Simulation summary

Formula	Space group	Method	Result
Hf₂TiZr₆Ag₃	Cmmm	r²SCAN	cell volume V 503.0 Å³; number of formula units Z 2
Mn₃CdGe₂	P6/mmm	r²SCAN+rVV10	cell volume V 103.0 Å³; number of formula units Z 1; volume per atom 17.16 Å³
Tb₁₅PdP₁₄	I4/m	r²SCAN	cell volume V (60 atoms) 1390 Å³
PtNiGeSi	P21/m	PET-OMat-S (machine-learned potential)	cell volume V (Z = 2) 117.2 Å³
OsO4	C2/c	BEEF-vdW	cell volume V (20 atoms) 374.2 Å³
ordered BeTe₀.₂₅Se₀.₇₅	P-43m	PET-OMAD-S+D3(BJ) (machine-learned potential)	cell volume V 140.5 Å³; number of atoms in the cell 8
2H delafossite copper aluminum oxide	-	r²SCAN	cell volume V (8 atoms) 79.20 Å³
LaBiO₄	I4₁/a	r²SCAN+D3(BJ)	cell volume V (24 atoms) 355.9 Å³